Task: estimate the DFT-LDA result for LiZnP (lithium zinc phosphide) [F-43m].
Answer: unit-cell volume 177.3 Å³, number of formula units Z 4 and volume per atom 14.78 Å³

Q: What does r2SCAN meta-GGA give for NpRu2Si2 [I4/mmm]?
A: The unit-cell volume (10 atoms) is 167.7 Å³ and the volume per atom is 16.77 Å³.